DFT results

## grossular garnet Ca3Al2Si3O12, (100) facet
r²SCAN results
remark: may be polar
surface energy per unit area: 1.8 J m⁻²

## Cu2ZnIn2S5 [No. 20], (011) facet
r²SCAN results
surface energy per unit area: 0.5 J m⁻²

## cementite-type Pd3P, (201) facet
r²SCAN results
surface energy per unit area: 1.3 J m⁻²

## V2B [No. 140], (112) facet
r²SCAN results
surface energy per unit area: 3.5 J m⁻²

## HoIrSi2 [No. 63], (021) facet
r²SCAN results
surface energy per unit area: 1.5 J m⁻²

## LaPd4Sn2 [P42/mnm], (001) surface, 6.3 Å film
r²SCAN results
surface energy per unit area: 1.3 J m⁻²

## Pt2BP7F24 [R3m], (12-32) surface
r²SCAN+rVV10 results
surface energy per unit area: 0.1 J m⁻²

## GeO2 [No. 33], (010) facet, 7.2 Å film
BEEF-vdW results
remark: doubtful: it includes the strain energy of another functional's geometry
surface energy per unit area: 1.3 J m⁻²

## ordered CdS0.6Te0.4 [No. 160], (11-20) facet, 6.4 Å film
r²SCAN results
surface energy per unit area: 0.3 J m⁻²

## MgCuAs [No. 129], (100) facet, terminated by half a plane of MgCuAs over MgCuAs
r²SCAN results
surface energy per unit area: 1.0 J m⁻²

## La3ZnSi3 [No. 44], (001) facet
r²SCAN results
surface energy per unit area: 0.6 J m⁻²

## ordered Sn0.8Ge0.2Te0.8Se0.2 [No. 160], (10-17) facet
r²SCAN+rVV10 results
surface energy per unit area: 0.4 J m⁻²

## MnCoGa [I4mm], (001) surface
r²SCAN results
surface energy per unit area: 1.5 J m⁻²

## Hf3Zn3C [No. 227], (111) facet
r²SCAN results
surface energy per unit area: 2.0 J m⁻²

## Sc5CN4 [No. 87], (001) facet, 9.0 Å film
r²SCAN results
surface energy per unit area: 1.4 J m⁻²

## Cr9C7N2 [No. 187], (11-20) facet, no spin
r²SCAN results
surface energy per unit area: 3.7 J m⁻²